HSE06 run on beta-Ga2O3 (C2/m), Si on Ga's site next to interstitial H finished: μ_spin(q = +2) = 0 μ_B, μ_spin(q = 0) = 0 μ_B
HSE06 run on wurtzite aluminum nitride (P6₃mc, no. 186), Si–Zr defect pair (Si(Al)–Zr(Al)) finished: μ_spin(q = +2) = 0 μ_B, μ_spin(q = +1) = 1 μ_B, μ_spin(q = 0) = 2 μ_B
HSE06 run on c-silicon, B–Cu defect pair (B(Si)–Cuᵢ) finished: μ_spin(q = 0) = 0 μ_B
HSE06 run on zincblende SiGe (F4̄3m, no. 216), B–H defect pair (B(Ge)–Hᵢ), chemically ordered alloy finished: μ_spin(q = 0) = 0 μ_B, μ_spin(q = -2) = 0 μ_B
HSE06 run on HfZrO4 (Pc), F on O's site next to Mg on Hf's site, an ordered alloy finished: μ_spin(q = -1) = 0 μ_B
HSE06 run on 4H-silicon carbide (P6₃mc, no. 186), C–N defect pair (C(Si)–Nᵢ) (remark: C_Si–N_i(0) can rearrange into a lower defect; C_Si–N_i can rearrange into a lower defect) finished: μ_spin(q = 0) = 1 μ_B
HSE06 run on low quartz (silica), C–Hf defect pair (C(O)–Hf(Si)) (remark: C_O–Hf_Si(+1) may not be converged; the host may rearrange around C_O–Hf_Si(+1)) finished: μ_spin(q = +1) = 1 μ_B
HSE06 run on zinc-blende InP (F-43m), Mg on In's site next to Se on P's site finished: μ_spin(q = 0) = 0 μ_B
HSE06 run on wurtzite GaN (P63mc), As on N's site next to Mg on Ga's site (remark: As_N–Mg_Ga can rearrange into a lower defect) finished: μ_spin(q = 0) = 1 μ_B, μ_spin(q = -1) = 0 μ_B
HSE06 run on orthorhombic hafnium oxide (Pca2₁, no. 29), Al–Zr defect pair (Al(Hf)–Zr(Hf)) (remark: the host may rearrange around Al_Hf–Zr_Hf(+2); another spin is within 0.1 eV) finished: μ_spin(q = +2) = 1 μ_B
HSE06 run on wurtzite zinc oxide, Mg–H defect pair (Mg(Zn)–Hᵢ) finished: μ_spin(q = +1) = 0 μ_B
HSE06 run on monoclinic IGZO (P2/m, no. 10), Li incorporated on the Zn sublattice, chemically ordered alloy finished: μ_spin(q = +1) = 2 μ_B, μ_spin(q = 0) = 1 μ_B, μ_spin(q = -1) = 0 μ_B